| Compound | Space group | Method | Result |
|---|---|---|---|
| WSSe | P-6m2 | SevenNet-l3i5+D3(BJ) (machine-learned potential) | volume of the conventional unit cell 110.8 Å³; number of formula units Z 2 |
| CuHgPdO4 | Imma | DFT (r2SCAN) | conventional cell volume (28 atoms) 344.4 Å³ |